First-principles data

1. BiScS2 (space group P1), at 300 K: r2SCAN+rVV10 median free path of the heat carriers 7.0 nm, median group speed of heat-conducting phonon modes 2.4 km s⁻¹, median lifetime of the phonons responsible for heat conduction 2.8 ps
2. cubic CaTe(100)/cubic BaS(100) junction: r2SCAN+rVV10 ideal work of separation 0.868 J m-2, minimum atom–atom distance between film and substrate 3.01 Å, interface dipole Δ 1.35 eV
3. half-Heusler LuNiBi: r²SCAN B/G 1.59, longitudinal wave velocity 3.87 km s⁻¹, S-wave velocity VS 2.26 km s⁻¹, average sound speed v_avg 2.51 km s⁻¹, Debye temperature (ΘD) 269 K, theoretical minimum κL 0.61 W m⁻¹ K⁻¹
4. Sc2Co2Zn (space group Immm): r²SCAN mean atomic volume 15.6 Å3/atom
5. TbTiVN4 (space group Pna21): r²SCAN (remark: 4f moments left out) net spin moment 0.00 μB per atom
6. Ca2RhZn3 (space group R-3m): PBEsol mean atomic volume 18.1 Å3/atom
7. ordered La3SbTe0.5S1.5 (space group C2/m): r2SCAN+rVV10 ρλ along the worst axis 31.8 ×10⁻¹⁶ Ω m²
8. La4Ag3In (space group R-3m): r²SCAN modulus of rigidity 14.9 GPa, elastic modulus 40.9 GPa, Poisson coefficient 0.37, density 7.21 g/cm3, inverse volume compressibility 52.9 GPa, Ranganathan–Ostoja-Starzewski anisotropy index 1.7
9. rock-salt HfC (space group Fm-3m): r²SCAN ε′(633 nm) 3.1, imaginary part of the dielectric function at 633 nm 15
10. BaV3O8 (space group P21/m): r2SCAN+U E_f -2.67 eV atom⁻¹
11. TiV3W4 (space group Pmmm): r²SCAN (remark: metallic, and in good metals electrons carry most of the heat) B/G 4.74, longitudinal wave velocity 4.84 km s⁻¹, S-wave velocity VS 1.97 km s⁻¹, average sound speed v_avg 2.22 km s⁻¹, Debye temperature (ΘD) 270 K, theoretical minimum κL 0.81 W m⁻¹ K⁻¹
12. RbPtPb2 (space group Cmcm): r²SCAN average QTAIM atomic volume of Rb 28.1 Å³, average QTAIM atomic volume of Pt 28.4 Å³, average QTAIM atomic volume of Pb 32.6 Å³
13. Ba2InAsS5 (space group Cmc21): r2SCAN+rVV10 and r2SCAN ⟨ε∞⟩ 6.60
14. Sr2RhPdN (space group P4/mmm): r²SCAN lightness in the CIE L*a*b* color space 78, CIE a* -3, CIE 1976 b* coordinate 4, CIELAB chroma C* 5
15. PbSnBr4 (space group P2/m): r2SCAN shifted to the HSE06 gap + SOC calculated onset–gap separation (E_onset − E_gap) 0.31 eV, photon energy hν at the 10 per micron onset of direct absorption 3.61 eV, α_dir(589 nm) 0.00 per μm, ideal solar cell efficiency η (thickness L = 0.5 μm, direct absorption) 7.4 %
16. RaFeOsO6 (space group P312): r2SCAN+U Fe 3d orbital occupancy per atom 5.6, occupied Fe 3d band centre relative to the VBM -6.20 eV, Os 5d orbital occupancy per atom 4.8, occupied Os 5d band centre relative to the VBM -6.12 eV, O 2p orbital occupancy per atom 4.9, occupied O 2p band centre relative to the VBM -3.61 eV
17. Ta2Pd (space group P4/nmm): r²SCAN Fermi-level DOS projected onto Ta 5d orbitals (per eV per Ta atom) 0.84, Fermi-level DOS projected onto Pd 4d orbitals (per eV per Pd atom) 0.24
18. In3Sb2Te (space group P63/mmc), on the lattice of Sc3Sb2Te: PBEsol average DOS within approximately ±0.4 eV of the Fermi level 0.398 states/eV per atom
19. Sr2AgGaF8 (space group C2/m): r²SCAN nearest-neighbour Ga–F distance 1.89 Å, nearest-neighbour Ag–F distance 2.10 Å, nearest-neighbour Sr–F distance 2.40 Å
20. dolomite (calcium magnesium carbonate), O-site vacancy: DD-RSH-CAM (-2/-1) level relative to the valence band maximum 9.50 eV, (-2/-1) level's depth below the conduction band minimum 0.73 eV
21. Np2Tc3Ge4 (space group P21/c): r²SCAN g(EF) 0.57 per eV per atom
22. RbBiSiS4 (space group P21/c), valence-band holes: HSE06 + SOC 300 K Seebeck coefficient when doped to 1e+18 carriers per cubic centimeter 672 μV/K, 300 K Seebeck coefficient when doped to 1e+19 carriers per cubic centimeter 474 μV/K, 300 K Seebeck coefficient when doped to 1e+20 carriers per cubic centimeter 278 μV/K, 300 K Seebeck coefficient when doped to 1e+21 carriers per cubic centimeter 97 μV/K
23. U(PO4)Cl (space group Cmcm): r2SCAN+U calculated Eg 1.62 eV
24. CuIn2PSe2 (001) surface (space group I-4m2): r2SCAN+rVV10 surface formation energy 0.38 J m-2
25. Cu8O8(NO3) (space group Fmm2): r²SCAN Fermi-level DOS projected onto Cu 3d orbitals (per eV per Cu atom) 0.12, Fermi-level DOS projected onto N 2p orbitals (per eV per N atom) 0.001, Fermi-level DOS projected onto O 2p orbitals (per eV per O atom) 0.14
26. Lu5Y11O24 (space group P1): r²SCAN (remark: signs depend on the cell's orientation) electro-optic coefficient r41 0.02 pm/V, electro-optic coefficient r63 -0.02 pm/V, electro-optic coefficient r61 -0.01 pm/V, electro-optic coefficient r51 0.01 pm/V, electro-optic coefficient r33 0.01 pm/V, electro-optic coefficient r52 -0.01 pm/V
27. LiSbS2 (space group C2/c), conduction-band electrons: r2SCAN + SOC (remark: The undoped crystal's own electrons and holes change the coefficient by 10 μV/K or more up to 10¹⁸ per cm³ at 600 K and up to 10¹⁹ at 900 K, and the second set's often at heavier doping and lower temperature too. Those values hang on the gap, and on giving electrons and holes the same relaxation time. r2SCAN usually makes a gap too narrow. HSE06 gives these bands a gap of 0.92 eV) 600 K Seebeck coefficient when doped to 1e+18 carriers per cubic centimeter -595 μV/K, 600 K Seebeck coefficient when doped to 1e+19 carriers per cubic centimeter -425 μV/K, 600 K Seebeck coefficient when doped to 1e+20 carriers per cubic centimeter -234 μV/K, 600 K Seebeck coefficient when doped to 1e+21 carriers per cubic centimeter -79 μV/K
28. ordered MgSiAs1.5P0.5 (space group C2): r²SCAN first moment of the normalized magnesium partial phonon density of states 242 1/cm, first moment of the normalized silicon partial phonon density of states 341 1/cm, first moment of the normalized arsenic partial phonon density of states 169 1/cm, first moment of the normalized phosphorus partial phonon density of states 288 1/cm
29. BaLaPt (space group P-3m1): r2SCAN+rVV10 mean net atomic charge of Ba from Bader analysis 0.89 e, mean net atomic charge of La from Bader analysis 1.25 e, mean net atomic charge of Pt from Bader analysis -2.14 e
30. Ta5CrRu4 (space group P4/mmm): r²SCAN Vzz at the Cr nucleus 3.63 ×10²¹ V/m², EFG asymmetry (Cr) 0.00, unsigned quadrupole coupling constant (QCC) of Cr 13.2 MHz, frequency of the uppermost Cr NQR line 6.58 MHz
31. BaPdCuSn2 (space group I-4m2): r²SCAN ε″ (interband, 0.5 eV) 39, ε″ (interband, 0.75 eV) 17, ε″ (interband, 1 eV) 15, ε″ (interband, 1.25 eV) 14, ε″ (interband, 1.5 eV) 14, ε″ (interband, 2 eV) 10
32. Ba2PdPt2 (space group C2/c): r²SCAN average QTAIM atomic volume of Ba 25.2 Å³, average QTAIM atomic volume of Pd 24.4 Å³, average QTAIM atomic volume of Pt 25.8 Å³